## ZrSe3 (zirconium selenide) (space group P21/m), Se-site P, 2e site, x = 0.04, y = 0.25, z = 0.83, in the growth limit that most favours the defect
r2SCAN+rVV10 with HSE06 band edges results
formation energy with Fermi level in mid gap: 1.17 eV

## YAg2SnS4 (space group I-4m2)
r²SCAN results
volume: 21.2 Å³/atom

## a-Te0.3333O0.6667, interstitial Ag atom, averaged over sites
HSE06 results
remark: this method missed its lab check; a learned potential made the glass
vertical level above valence band (charge +2 to +1): 1.51 eV
vertical level below conduction band (charge +2 to +1): 2.43 eV
vertical level above valence band (charge 0 to +1): 1.02 eV
vertical level below conduction band (charge 0 to +1): 2.90 eV
vertical level above valence band (charge 0 to -1): 3.06 eV
vertical level below conduction band (charge 0 to -1): 0.86 eV

## Ba3Hf2Se7 (space group I4/mmm)
HSE06 + SOC results
undoped conductivity over relaxation time (a, 600 K): 0.0013 ×10¹⁸ per Ω m s
undoped conductivity over relaxation time (a, 900 K): 0.053 ×10¹⁸ per Ω m s
undoped conductivity over relaxation time (c, 600 K): 0.00016 ×10¹⁸ per Ω m s
undoped conductivity over relaxation time (c, 900 K): 0.0038 ×10¹⁸ per Ω m s

## Sc6Mg2C (space group Fm-3m)
r²SCAN results
energy of formation: -0.23 eV/atom

## NdZnPO (space group R-3m)
r²SCAN results
highest polar longitudinal frequency: 533 cm-1

## PBr7 (space group Pnma), (111) surface, ending in Br over Br and 2 Br, from the bulk band edges
HSE06 results
surface ionization energy: 6.77 eV

## Mo4CoP (space group I422), on the lattice of Ta4CoP
HISS results
density of states within about 0.2 eV of the Fermi level: 0.691 states/eV per atom

## Mg3Zn3S5Se (010) (space group Cm), 17.7 Å thin film
LDA results
surface electron affinity: 3.86 eV

## intermetallic BaAuZn (space group Immm)
r²SCAN results
field gradient Vzz (Ba): -4.79 ×10²¹ V/m²
field gradient's asymmetry (Ba): 0.53
quadrupole coupling size (Ba): 27.3 MHz
highest NQR line (Ba): 14.3 MHz
field gradient Vzz (Zn): 8.20 ×10²¹ V/m²
field gradient's asymmetry (Zn): 0.32

## TiVMo (space group P3m1)
r²SCAN results
site moments (Ti): -0.10 μB
site moments (V): 0.65 μB
site moments (Mo): -0.18 μB

## intermetallic CuIrAl4 (space group P4/mmm), m/n superlattice, m = 1, n = 1
BEEF-vdW results
density of states within about 0.4 eV of the Fermi level: 0.427 states/eV per atom

## alpha-FeP4
r²SCAN results
nearest neighbours (Fe–P): 2.16 Å
nearest neighbours (P–P): 2.17 Å

## Li4AgCu3F12 (lithium silver copper fluoride) (space group Im-3)
r2SCAN+U results
calculated band gap: 0.00 eV

## Li3YBi2S6 (lithium yttrium bismuth sulfide) (space group C2/m)
r²SCAN results
electron density of states mass: 1.0 m_e
effective density of conduction states at 300 K: 2.5e+19 per cm³
distance to the next conduction band: 0.65 eV
hole mass: 0.49 m_e
hole density of states mass: 0.68 m_e
effective density of valence states at 300 K: 1.4e+19 per cm³

## MnNbN (manganese niobium nitride) (space group P4/nmm)
PBEsol+DMFT at 600 K results
magnetic ions' share of the states at the poorer edge of the gap by DMFT, taken as 0 if there is no gap or a wide band sets it: 0.00 %